Task: estimate the r2SCAN meta-GGA result for monoclinic NbSmO₄.
Answer: rms displacement at 298 K (Sm, a) 0.068 Å, rms displacement at 298 K (Sm, b) 0.065 Å, rms displacement at 298 K (Sm, c) 0.070 Å, rms displacement at 298 K (Nb, a) 0.067 Å, rms displacement at 298 K (Nb, b) 0.072 Å and rms displacement at 298 K (Nb, c) 0.061 Å

Q: What does DFT (PBEsol) give for rhombohedral GaNiF₆ in #148 (moments aligned ferromagnetically)?
A: The net moment is 0.12 μB/atom.

Q: What does r2SCAN meta-GGA give for trigonal InNi₂S₃ in #164?
A: The band centre from the Fermi level (filled shells, S 3p) is -4.16 eV.

Task: estimate the DFT (PBEsol) result for TiNbCr4 in F-43m.
Answer: lowest optical phonon at the zone centre (negative if imaginary) 208.8 cm⁻¹

Task: estimate the HSE06 with spin–orbit coupling result for conduction-band electrons in monoclinic ZnC₂O₄N₄H₆ in #7.
Answer: Seebeck coefficient at 600 K (doping 1e+18 per cm³) -671 μV/K, Seebeck coefficient at 600 K (doping 1e+19 per cm³) -473 μV/K, Seebeck coefficient at 600 K (doping 1e+20 per cm³) -276 μV/K and Seebeck coefficient at 600 K (doping 1e+21 per cm³) -99 μV/K

Task: estimate the r2SCAN meta-GGA result for β-GaN.
Answer: refractive index 2.346
In the lab, GaN (F-43m) shows a refractive index of 2.25 (zincblende, at 1550 nm).

Q: What does PET-MAD-S 1.6 (machine-learned potential) give for Sb(Ti)⁰ in trigonal ordered Zr₀.₇₅Ti₀.₂₅Sb₀.₅As₀.₅ in #156 (32-atom supercell, elemental reference states)?
A: The defect formation energy is 3.58 eV.

Q: What does r2SCAN meta-GGA give for tetragonal GaPdAgF₆ in #102?
A: The calculated least direct gap is 1.08 eV.